## monoclinic Si2TeSe2 [Cc]
r²SCAN+rVV10 results
magnetic moment per formula unit: 0.00 μB

## tetragonal Co2Ni3 [I4/mmm]
r2SCAN results
magnetic moment per formula unit: 5.88 μB

## tetragonal Y2O(SeO3)2 [I4/m]
r2SCAN results
magnetic moment per formula unit: 0.00 μB

## rhombohedral Ca2AuO2Cl [R-3m]
r²SCAN+rVV10 results
magnetic moment per formula unit: 0.00 μB

## rhombohedral ScZrNi2Sn2 [R3m]
r²SCAN+rVV10 results
magnetic moment per formula unit: 0.00 μB

## ScMo6S8 [R-3]
r2SCAN results
magnetic moment per formula unit: 0.00 μB

## cobalt ludwigite (Co3O2(BO3))
r²SCANh results
magnetic moment per formula unit: 3.00 μB

## AgFe6VO12 [P-1]
r2SCAN results
magnetic moment per formula unit: 0.00 μB

## rhombohedral SnGeO3 [R-3]
HSE06 results
magnetic moment per formula unit: 0.00 μB

## tetragonal Zr3Sn [I4/mmm]
r2SCAN results
magnetic moment per formula unit: 0.00 μB

## tetragonal FePdB2 [I-4m2]
SCAN results
remark: another spin order may be lower
magnetic moment per formula unit: 1.31 μB

## tetragonal MgTa6Se3 [I4/mmm]
r²SCAN+rVV10 results
magnetic moment per formula unit: 0.00 μB

## trigonal Ni9GeIr4Te25 [P3]
r2SCAN results
magnetic moment per formula unit: 0.00 μB

## trigonal Cr9Te [P-3m1]
r²SCAN+rVV10 results
magnetic moment per formula unit: 0.00 μB

## tetragonal ScOCl (scandium oxide chloride) [P4/nmm]
r2SCAN results
magnetic moment per formula unit: 0.00 μB

## orthorhombic Si3C3H4 [C2221]
r2SCAN results
magnetic moment per formula unit: 0.00 μB

## MnNi2AuN [P4/mmm]
r2SCAN results
remark: other calculations of this phase find no net moment
magnetic moment per formula unit: 4.21 μB

## trigonal SrFeRuO6 [P312]
r²SCAN+U results
magnetic moment per formula unit: 0.00 μB

## tetragonal Pa9Sc [P4/nmm]
r2SCAN results
magnetic moment per formula unit: 0.00 μB

## triclinic Rb12Th6P2Se17 [P1]
r²SCAN+rVV10 results
magnetic moment per formula unit: 0.00 μB

## NiIrF6 [R-3]
r2SCAN results
magnetic moment per formula unit: 3.00 μB

## rhombohedral SbI3 [R-3]
rev-vdW-DF2 results
magnetic moment per formula unit: 0.00 μB

## Li3PtGaGe [P3m1]
r2SCAN results
magnetic moment per formula unit: 0.00 μB

## monoclinic FeIr2Rh2 [Cm]
SOGGA results
remark: not the ground state
magnetic moment per formula unit: 2.72 μB